First-principles data

[r²SCAN] CuFe4NiO8 in C2/m, Mn substituting for Fe (4-fold site), 25% Mn (remark: doubtful): lattice constant b = 5.960 Å, mean distance from the doped site to its 4 nearest neighbours = 1.946 Å, change in volume per atom = 0.018 %
[HSE06+D3] H2HgF4 in C2/m, pressurized to 3 GPa (remark: doubtful: two programs disagree under rVV10): lattice constant b = 4.217 Å, lattice constant c = 3.724 Å, mean distance to the nearest neighbour = 1.266 Å, shortest distance from Hg to its first shell of neighbours = 2.213 Å, longest distance from Hg to its first shell of neighbours = 2.213 Å, change in volume = -10.50 %
[PBEsol] Ti4O7 in P-1: lattice constant b = 6.862 Å, cell angle α = 64.11 degrees